Simulation summary

[r2SCAN+rVV10] Na2GeSe3 (#14): heat of formation = -0.9 eV atom⁻¹
[HSE06 + spin-orbit coupling] Ba2YNbO6 (#87), holes: maximum S²σ/τ at room temperature = 35 ×10¹⁰ W/(m K² s), maximum S²σ/τ at 600 K = 58 ×10¹⁰ W/(m K² s), maximum S²σ/τ at 900 K = 68 ×10¹⁰ W/(m K² s)
[DFT (PBEsol)] Ga2Al2PSb3 (#160): C33 = 115.8 GPa, C44 = 28.24 GPa, ν_VRH = 0.271, Vickers hardness predicted by an empirical model = 4.645 GPa, vL (polycrystal) = 4.624 km/s, polycrystalline transverse sound velocity = 2.591 km/s
[r2SCAN+rVV10] VB(111) (Cmcm)/AlInN2(110) (Pmc21) [wurtzite (10-10)] (remark: this method failed a lab check: work of separation): work of separation per unit area = 2.75 J m⁻²
[DFT (PBEsol)] KTaO3 (Pm-3m), +2.4% shear strain between [001] and [110]: mean high-frequency relative permittivity = 5.461, direction-averaged n(0) = 2.337; vs measured: unstrained KTaO3 (Pm-3m): electronic permittivity 4.592; unstrained KTaO3 (cubic perovskite, Pm-3m): refractive index 2.24 (single crystal, paraelectric phase)
[r2SCAN meta-GGA] Ru7IrO16 (Immm): square root of the per-axis mean-square displacement (MSD) of Ru at 298 K = 0.048 angstrom, square root of the per-axis mean-square displacement (MSD) of Ir at 298 K = 0.045 angstrom, square root of the per-axis mean-square displacement (MSD) of O at 298 K = 0.065 angstrom
[r2SCAN with HSE06 band edges] monoclinic InTaO4, point defect Cl_O, site 4g at 0.24 0.12 0.6, in the growth that favours it most: E_form at the VBM (q = +1) = -1.37 eV, E_form at the VBM (q = 0) = 3.15 eV, E_form at the VBM (q = -1) = 8.13 eV
[r2SCAN meta-GGA] ZrCoAs (F-43m), at 600 K: percentage ratio of third-order to harmonic forces under classical thermal sampling = 16, four-phonon percentage of the total scattering rate of heat-carrying phonons = 14, percent of lattice heat conduction due to interband phonon tunneling = 1
[DFT-LDA] Co3Ni4Pt (#123): density ρ = 11.73 g/cm³, decomposition energy ΔEd (compound minus competing phases) = 37 meV atom⁻¹, D(EF) = 1.31 per eV per atom
[r2SCAN+U] LiTi3O6 (Cm): volume = 10 Å3/atom
[r2SCAN shifted to the HSE06 gap] PuSbO4(OH)2 (#2): n∞ = 2.06, clamped-ion dielectric permittivity ε(∞) = 4.24, n(589 nm) = 2.14, optical birefringence (λ → ∞) = 0.345, birefringence (λ = 589 nm) = 0.400, direct absorption onset at α = 1 μm⁻¹ = 2.78 eV
[rVV10] Hf3Pt2Se10 (#12), isolated sheet, 1 layer: energy of cleavage = 0.4 J m⁻²